Simulation summary

[r²SCAN] PdNiY2 (Pmc21, orthorhombic): absolute value of eQV_zz/h at the palladium nucleus = 130 MHz, highest pure quadrupole resonance frequency of palladium = 36.6 MHz
[r²SCAN+rVV10] C18H13BrS (P-1, triclinic): absolute value of eQV_zz/h at the bromine nucleus = 556 MHz, highest pure quadrupole resonance frequency of bromine = 279 MHz
[r²SCAN] ZrHfCa2N4 (P2/m, monoclinic): absolute value of eQV_zz/h at the zirconium nucleus = 13.5 MHz, highest pure quadrupole resonance frequency of zirconium = 4.06 MHz
[r²SCAN] Ti2Ir5GaB2 (P4/mbm): absolute value of eQV_zz/h at the gallium nucleus = 11.3 MHz, highest pure quadrupole resonance frequency of gallium = 5.64 MHz, electric field gradient Vzz at B = -0.43 ×10²¹ V/m², EFG asymmetry (B) = 0.53, absolute value of eQV_zz/h at the boron nucleus = 0.424 MHz, highest pure quadrupole resonance frequency of boron = 0.222 MHz
[r²SCAN] Zn2Cu4MgSc (P4/mmm, tetragonal): absolute value of eQV_zz/h at the magnesium nucleus = 1.83 MHz, highest pure quadrupole resonance frequency of magnesium = 0.548 MHz, electric field gradient Vzz at Cu = -0.34 ×10²¹ V/m², EFG asymmetry (Cu) = 0.11, absolute value of eQV_zz/h at the copper nucleus = 1.80 MHz, highest pure quadrupole resonance frequency of copper = 0.903 MHz
[r²SCAN+rVV10] Cs3Cu3As2 (R-3m): absolute value of eQV_zz/h at the arsenic nucleus = 3.96 MHz, highest pure quadrupole resonance frequency of arsenic = 1.98 MHz
[r²SCAN] BiO2 (P42/mnm, tetragonal): absolute value of eQV_zz/h at the oxygen nucleus = 7.04 MHz, highest pure quadrupole resonance frequency of oxygen = 2.11 MHz
[r²SCAN+rVV10] PdCs2Br4 (P4/mmm, tetragonal): absolute value of eQV_zz/h at the bromine nucleus = 280 MHz, highest pure quadrupole resonance frequency of bromine = 141 MHz
[r²SCAN+U] KCo(SO4)2 (C2/m): absolute value of eQV_zz/h at the cobalt nucleus = 188 MHz, highest pure quadrupole resonance frequency of cobalt = 38.4 MHz, electric field gradient Vzz at S = -2.72 ×10²¹ V/m², EFG asymmetry (S) = 0.08, absolute value of eQV_zz/h at the sulfur nucleus = 4.57 MHz, highest pure quadrupole resonance frequency of sulfur = 2.29 MHz
[r²SCAN] Y2CrTcSi2C (Cm): absolute value of eQV_zz/h at the technetium nucleus = 16.6 MHz, highest pure quadrupole resonance frequency of technetium = 2.73 MHz, electric field gradient Vzz at C = -2.88 ×10²¹ V/m², EFG asymmetry (C) = 0.58
[r²SCAN] Sn3InAg4Ca2 (P-4m2, tetragonal): absolute value of eQV_zz/h at the indium nucleus = 103 MHz, highest pure quadrupole resonance frequency of indium = 17.1 MHz
[r²SCAN] Mo2K3O6F3 (P63/mmc, hexagonal): absolute value of eQV_zz/h at the oxygen nucleus = 1.21 MHz, highest pure quadrupole resonance frequency of oxygen = 0.350 MHz, electric field gradient Vzz at F = -6.24 ×10²¹ V/m², EFG asymmetry (F) = 0.46
[r²SCAN] HfZrMnCo (P4mm): absolute value of eQV_zz/h at the zirconium nucleus = 11.1 MHz, highest pure quadrupole resonance frequency of zirconium = 3.34 MHz, electric field gradient Vzz at Mn = -0.80 ×10²¹ V/m², EFG asymmetry (Mn) = 0.00, absolute value of eQV_zz/h at the manganese nucleus = 6.37 MHz, highest pure quadrupole resonance frequency of manganese = 1.91 MHz
[r²SCAN] OsCa3N3 (P63/m, hexagonal): absolute value of eQV_zz/h at the nitrogen nucleus = 0.397 MHz, highest pure quadrupole resonance frequency of nitrogen = 0.360 MHz
[r²SCAN] Na2GeOS2 (Cmc21): absolute value of eQV_zz/h at the germanium nucleus = 45.5 MHz, highest pure quadrupole resonance frequency of germanium = 7.49 MHz, electric field gradient Vzz at O = 11.4 ×10²¹ V/m², EFG asymmetry (O) = 0.80, absolute value of eQV_zz/h at the oxygen nucleus = 7.09 MHz, highest pure quadrupole resonance frequency of oxygen = 1.94 MHz
[r²SCAN] CoYLa2Sr (P4/mmm, tetragonal): absolute value of eQV_zz/h at the cobalt nucleus = 73.2 MHz, highest pure quadrupole resonance frequency of cobalt = 15.7 MHz